Crystal  Space group  Theory  Result
AgCu4U  F-43m  r²SCAN  nearest neighbours (Cu–Cu) 2.50 Å; nearest neighbours (Cu–Ag) 2.96 Å; nearest neighbours (U–Cu) 2.96 Å
MnLiCsTe2  I-4m2  r2SCAN+rVV10  nearest neighbours (Li–Te) 2.76 Å; nearest neighbours (Mn–Te) 2.76 Å; nearest neighbours (Cs–Te) 3.94 Å
PuAc6O12  R-3  r²SCAN  nearest neighbours (Pu–O) 2.10 Å; nearest neighbours (Ac–O) 2.44 Å
GaZnCu  F-43m  r²SCAN  nearest neighbours (Cu–Ga) 2.47 Å; nearest neighbours (Cu–Zn) 2.47 Å